{"compound": "NiCa2Si", "space_group": "R3m, rhombohedral", "method": "r2SCAN+rVV10", "nearest-neighbour Ni–Si distance [Å]": 2.30, "nearest-neighbour Ca–Ni distance [Å]": 3.01, "nearest-neighbour Ca–Si distance [Å]": 3.01}
{"compound": "MgCN2", "space_group": "R-3m, rhombohedral", "method": "DFT-r2SCAN", "nearest-neighbour C–N distance [Å]": 1.22, "nearest-neighbour Mg–N distance [Å]": 2.20}
{"compound": "Au4Pd7Zr", "space_group": "P-1, triclinic", "method": "DFT-r2SCAN", "nearest-neighbour Zr–Pd distance [Å]": 2.75, "Pd–Pd nearest-neighbor distance [Å]": 2.78, "nearest-neighbour Pd–Au distance [Å]": 2.79}
{"compound": "C8F8", "space_group": "I41/a, tetragonal", "method": "r2SCAN+rVV10", "nearest-neighbour C–F distance [Å]": 1.32, "C–C nearest-neighbor distance [Å]": 1.38}
{"compound": "IrSc2O6", "space_group": "P42/mnm, tetragonal", "method": "DFT-r2SCAN", "nearest-neighbour Ir–O distance [Å]": 1.92, "nearest-neighbour Sc–O distance [Å]": 2.08}
{"compound": "FeAuCl5", "space_group": "P-1", "method": "r2SCAN+U+rVV10", "nearest-neighbour Fe–Cl distance [Å]": 2.15, "nearest-neighbour Au–Cl distance [Å]": 2.34}
{"compound": "GaNi12Ti3", "space_group": "P-6m2, hexagonal", "method": "DFT-r2SCAN", "Ni–Ni nearest-neighbor distance [Å]": 2.43, "nearest-neighbour Ni–Ga distance [Å]": 2.51, "nearest-neighbour Ti–Ni distance [Å]": 2.52}
{"compound": "Ru3WSc2", "space_group": "P-3m1, trigonal", "method": "DFT-r2SCAN", "nearest-neighbour Sc–Ru distance [Å]": 2.67, "nearest-neighbour W–Ru distance [Å]": 2.70}
{"compound": "GaRh2LaSi", "space_group": "I4mm, tetragonal", "method": "DFT-r2SCAN", "nearest-neighbour Rh–Si distance [Å]": 2.37, "nearest-neighbour Rh–Ga distance [Å]": 2.50, "nearest-neighbour La–Ga distance [Å]": 3.25}
{"compound": "La3Pd6Ga2", "space_group": "Im-3m", "method": "DFT-r2SCAN", "nearest-neighbour Pd–Ga distance [Å]": 2.66, "nearest-neighbour La–Pd distance [Å]": 3.04}
{"compound": "NiTeO4", "space_group": "Imma, orthorhombic", "method": "r2SCAN+U", "nearest-neighbour Te–O distance [Å]": 1.88, "nearest-neighbour Ni–O distance [Å]": 2.06}
{"compound": "MnZr3", "space_group": "Immm, orthorhombic", "method": "DFT-r2SCAN", "nearest-neighbour Zr–Mn distance [Å]": 3.07, "Zr–Zr nearest-neighbor distance [Å]": 3.07}
{"compound": "AgCuSc4", "space_group": "F-43m, cubic", "method": "DFT-r2SCAN", "nearest-neighbour Sc–Cu distance [Å]": 2.66, "nearest-neighbour Sc–Ag distance [Å]": 2.96}
{"compound": "SnCoTb", "space_group": "Pnma, orthorhombic", "method": "DFT-r2SCAN", "nearest-neighbour Co–Sn distance [Å]": 2.65, "nearest-neighbour Tb–Co distance [Å]": 2.97}
{"compound": "GaIn2LiI4", "space_group": "P2/m, monoclinic", "method": "r2SCAN+rVV10", "nearest-neighbour Li–I distance [Å]": 3.09, "nearest-neighbour Ga–I distance [Å]": 3.21, "nearest-neighbour In–I distance [Å]": 3.38}
{"compound": "NiFe2Si", "space_group": "P4/mmm, tetragonal", "method": "DFT-r2SCAN", "Fe–Fe nearest-neighbor distance [Å]": 2.43, "nearest-neighbour Ni–Si distance [Å]": 2.43}